Task: estimate the r2SCAN result for ScPdGe (space group P-62m).
Answer: 1D u_rms(Sc) at 0 K 0.047 Å, 1D u_rms(Pd) at 0 K 0.040 Å and 1D u_rms(Ge) at 0 K 0.040 Å

Q: What does r²SCAN+rVV10 give for Cr₂Te₄Ti (space group C2/m, #12)?
A: The 1D u_rms(Cr) at 0 K is 0.045 Å, the 1D u_rms(Ti) at 0 K is 0.047 Å and the 1D u_rms(Te) at 0 K is 0.037 Å.